{"formula": "Ga3AsTeSe2", "sg": "Cm", "case": "electrons", "xc": "r2SCAN + spin-orbit coupling", "remark": "The undoped crystal's own electrons and holes change the coefficient by 10 μV/K or more up to 10¹⁸ per cm³ at 600 K and up to 10¹⁸ at 900 K, and the second set's often at heavier doping and lower temperature too. Those values hang on the gap, and on giving electrons and holes the same relaxation time. r2SCAN usually makes a gap too narrow. HSE06 gives these bands a gap of 0.85 eV", "Seebeck coefficient at 600 K and a carrier concentration of 1e+18 cm⁻³ [μV K⁻¹]": -306, "Seebeck coefficient at 600 K and a carrier concentration of 1e+19 cm⁻³ [μV K⁻¹]": -152, "Seebeck coefficient at 600 K and a carrier concentration of 1e+20 cm⁻³ [μV K⁻¹]": -80}
{"formula": "TaNiTe5", "sg": "Cmcm", "case": "p-type conduction", "xc": "r2SCAN + spin-orbit coupling", "remark": "The undoped crystal's own electrons and holes change the coefficient by 10 μV/K or more up to 10²¹ per cm³ at 300 K, up to 10²¹ at 600 K and up to 10²¹ at 900 K, and the second set's often at heavier doping and lower temperature too. Those values, of which some even have their sign reversed, hang on the overlap, and on giving electrons and holes the same relaxation time. r2SCAN can close a real gap. HSE06 gives these bands no gap", "Seebeck coefficient at 600 K and a carrier concentration of 1e+18 cm⁻³ [μV K⁻¹]": -2, "Seebeck coefficient at 600 K and a carrier concentration of 1e+19 cm⁻³ [μV K⁻¹]": -2, "Seebeck coefficient at 600 K and a carrier concentration of 1e+20 cm⁻³ [μV K⁻¹]": -2, "Seebeck coefficient at 600 K and a carrier concentration of 1e+21 cm⁻³ [μV K⁻¹]": -2}